At the PBEsol, with the gap widened to HSE06's level, cubic Cd3 Hg1 S4 (P-43m) shows an electronic permittivity with the gap widened to HSE06's of 6.0 and a static permittivity with the gap widened to HSE06's of 11.1.